First-principles data

Calculations on Co$_3$Be$_2$Si [Fd$\bar{3}$m] with DFT-r2SCAN (remark: the magnetic order is undecided) yield a magnetic moment of 0.70 Bohr magnetons per atom.
Calculations on K$_5$AgBi$_2$ [R$\bar{3}$m] with r2SCAN+rVV10 yield a magnetic moment of 0.00 Bohr magnetons per atom.
Calculations on LiAsTeS [Pm] with r2SCAN+D4 yield a magnetic moment of 0.00 Bohr magnetons per atom.
With r2SCAN+rVV10, we obtain for K$_5$V$_3$F$_{20}$ [C2/m] a magnetic moment of 0.00 Bohr magnetons per atom.
With DFT-r2SCAN, we obtain for LiTiVF$_6$ [C2/c] a magnetic moment of 0.00 Bohr magnetons per atom.
Calculations on NaZn2InS4 [R-3m] with DFT-r2SCAN yield a magnetic moment of 0.00 Bohr magnetons per atom.
Calculations on ZrCuGe [P4/nmm] with DFT-r2SCAN yield a magnetic moment of 0.00 Bohr magnetons per atom.
Calculations on CaZnBeN2 [P3m1] with DFT-r2SCAN yield a magnetic moment of 0.00 Bohr magnetons per atom.
Calculations on Pb2InSbO6 [R3] with r2SCAN+rVV10 yield a magnetic moment of 0.00 Bohr magnetons per atom.
Calculations on rubidium hexafluoroplumbate(IV) [P6$_3$mc] with DFT-r2SCAN yield a magnetic moment of 0.00 Bohr magnetons per atom.
With DFT-r2SCAN, we obtain for Zn$_5$Se$_4$S [R3m] a magnetic moment of 0.00 Bohr magnetons per atom.
Calculations on bismuth arsenide [R3m] with vdW-DF-cx yield a magnetic moment of 0.00 Bohr magnetons per atom.